DFT results

LiCdBO₃ (lithium cadmium borate) (space group P6̄)
functional: DFT-r2SCAN
unit-cell volume: 194.8 Å³
number of atoms in the cell: 18

BeZn₂Si₃As₆ (space group I4̄2d)
functional: DFT-r2SCAN
unit-cell volume: 989.8 Å³
number of atoms in the cell: 48
volume per atom: 20.62 Å³